1. VW5Sn2 (P-4m2): MACE-MPA-0 (machine-learned potential) cell volume V (8 atoms) 131.6 Å³, volume per atom 16.45 Å³